| Formula | Functional | Remark | Result |
|---|---|---|---|
| monoclinic arsenic triselenide (010)/monoclinic hafnium oxide (10-1) interface | r2SCAN+rVV10 with HSE06 band edges | - | valence band step from HfO2 to As2Se3 2.04 eV; conduction band step from HfO2 to As2Se3 -1.66 eV |
| palmierite-type barium orthovanadate (01-12)/cubic Li2AgSb(110) interface | r2SCAN+rVV10 with HSE06 band edges | - | valence band step from Li2AgSb to Ba3V2O8 -4.94 eV; conduction band step from Li2AgSb to Ba3V2O8 -0.266 eV |
| tetragonal CuBSe2(103)/tetragonal copper aluminum disulfide (103) interface | r2SCAN+rVV10 with HSE06 band edges | - | valence band step from CuAlS2 to CuBSe2 0.900 eV; conduction band step from CuAlS2 to CuBSe2 0.109 eV |
| tetragonal InGaSb2(112) [zincblende (110)]/orthorhombic scandium(III) sulfide (001) interface | r2SCAN+rVV10 with HSE06 band edges | - | valence band step from Sc2S3 to InGaSb2 1.44 eV; conduction band step from Sc2S3 to InGaSb2 -0.38 eV |
| orthorhombic YCuS2(001)/cubic lithium telluride (111) interface | r2SCAN+rVV10 with HSE06 band edges | - | valence band step from Li2Te to YCuS2 -1.12 eV; conduction band step from Li2Te to YCuS2 -1.39 eV |
| P3121 GeO2(10-10) on C2/c BiO2(100) | r2SCAN+rVV10 with HSE06 band edges | - | valence band step from BiO2 to GeO2 -1.97 eV; conduction band step from BiO2 to GeO2 1.15 eV |
| Fd-3m MgSc2S4(100) on Pnma BaCO3(101) | r2SCAN+rVV10 with HSE06 band edges | - | valence band step from BaCO3 to MgSc2S4 1.05 eV; conduction band step from BaCO3 to MgSc2S4 -2.61 eV |
| rhombohedral indium monoselenide (0001)/monoclinic Bi2In4S9(101) interface | r2SCAN+rVV10 with HSE06 band edges | - | valence band step from Bi2In4S9 to InSe -0.08 eV |
| tetragonal barium orthostannate (001)/brownmillerite barium indate (100) interface | r2SCAN+rVV10 with HSE06 band edges | - | valence band step from Ba2In2O5 to Ba2SnO4 -2.21 eV; conduction band step from Ba2In2O5 to Ba2SnO4 0.0302 eV |
| hexagonal tungsten diselenide (0001)/rhombohedral gallium oxide (0001) interface | r2SCAN+rVV10 with HSE06 band edges | - | valence band step from Ga2O3 to WSe2 2.14 eV; conduction band step from Ga2O3 to WSe2 -1.08 eV |
| tetragonal lutetium phosphate (100)/rhombohedral RbYS2(0001) interface | r2SCAN+rVV10 with HSE06 band edges | - | valence band step from RbYS2 to LuPO4 -6.08 eV; conduction band step from RbYS2 to LuPO4 -1.01 eV |
| Cmc21 SrBi2Ta2O9(100) on P4mm BaTiO3(100) | r2SCAN+rVV10 with HSE06 band edges | - | valence band step from BaTiO3 to SrBi2Ta2O9 0.384 eV; conduction band step from BaTiO3 to SrBi2Ta2O9 0.835 eV |
| rock-salt magnesium oxide (100)/cubic YNiBi(100) interface | r2SCAN+rVV10 with HSE06 band edges | - | valence band step from YNiBi to MgO -3.70 eV; conduction band step from YNiBi to MgO 2.77 eV |
| tetragonal magnesium fluoride (101)/rhombohedral MgB9N(0001) interface | r2SCAN+rVV10 with HSE06 band edges | - | valence band step from MgB9N to MgF2 -5.17 eV; conduction band step from MgB9N to MgF2 2.11 eV |
| R-3c AlF3(0001) on R-3c GaF3(0001), fit 3 | r2SCAN+rVV10 with HSE06 band edges | - | valence band step from GaF3 to AlF3 0.179 eV; conduction band step from GaF3 to AlF3 3.16 eV |
| cubic boron phosphide (110)/orthorhombic barium titanate (010) interface | r2SCAN+rVV10 with HSE06 band edges | - | valence band step from BaTiO3 to BP 2.72 eV; conduction band step from BaTiO3 to BP 1.16 eV |
| P42/mnm SnO2(100) on Pnma CaSc2O4(001) | r2SCAN+rVV10 with HSE06 band edges | - | valence band step from CaSc2O4 to SnO2 -1.26 eV; conduction band step from CaSc2O4 to SnO2 -3.60 eV |
| orthorhombic strontium bismuth tantalate (100)/cubic strontium titanate (100) interface | r2SCAN+rVV10 with HSE06 band edges | - | valence band step from SrTiO3 to SrBi2Ta2O9 -0.124 eV; conduction band step from SrTiO3 to SrBi2Ta2O9 0.276 eV |
| Pcca BiGaO3(100) on I-42d SiO2(110) | r2SCAN+rVV10 with HSE06 band edges | - | valence band step from SiO2 to BiGaO3 2.26 eV; conduction band step from SiO2 to BiGaO3 -2.63 eV |
| F-43m ZnS(110) on I-42d CuAlS2(110), fit 3 | r2SCAN+rVV10 with dielectric-dependent hybrid r2SCAN band edges | this method missed its lab check | valence band step from CuAlS2 to ZnS -0.95 eV; conduction band step from CuAlS2 to ZnS -0.42 eV |
| rhombohedral NaTmS2(10-14)/tetragonal tin dioxide (100) interface | r2SCAN+rVV10 with HSE06 band edges | 4f levels left out | valence band step from SnO2 to NaTmS2 2.53 eV; conduction band step from SnO2 to NaTmS2 2.85 eV |
| tetragonal tin dioxide (100)/zircon-type tantalum borate (110) interface | r2SCAN+rVV10 with HSE06 band edges | - | valence band step from TaBO4 to SnO2 -0.436 eV; conduction band step from TaBO4 to SnO2 -2.88 eV |
| hexagonal tungsten diselenide (0001)/trigonal Hf2N2S(0001) interface | r2SCAN+rVV10 with HSE06 band edges | - | valence band step from Hf2N2S to WSe2 1.02 eV; conduction band step from Hf2N2S to WSe2 0.684 eV |
| trigonal platinum disulfide (0001)/hexagonal gallium(II) sulfide (0001) interface | r2SCAN+rVV10 with HSE06 band edges | - | valence band step from GaS to PtS2 0.28 eV; conduction band step from GaS to PtS2 -0.80 eV |